| compound | space group | method | volume of the unit cell [Å³] | number of atoms in the cell |
|---|---|---|---|---|
| CaPt2Al2 | P4/nmm | DFT (r2SCAN) | 184.4 | 10 |